CaLi2InS4 [I-42m]
functional: vdW-DF-cx
remark: doubtful: it relaxed to a cell whose proportions differ from the given one's by over 8%
volume of the unit cell: 327.3 Å³
number of atoms in the cell: 16
volume per atom: 20.46 Å³

MnRhAsO6 [P-31c]
functional: r2SCAN+U
unit cell volume: 184.5 Å³
number of formula units Z: 2